| Formula | Space group | System | Theory | Maximum PF/τ at 300 K with a Seebeck coefficient of at least 100 μV/K in magnitude [×10¹⁰ W/(m K² s)] | Maximum PF/τ at 600 K with a Seebeck coefficient of at least 100 μV/K in magnitude [×10¹⁰ W/(m K² s)] | Maximum PF/τ at 900 K with a Seebeck coefficient of at least 100 μV/K in magnitude [×10¹⁰ W/(m K² s)] |
|---|---|---|---|---|---|---|
| BaP2 | P21/c | mobile electrons | HSE06 with spin–orbit coupling | 3.4 | 9.5 | 22 |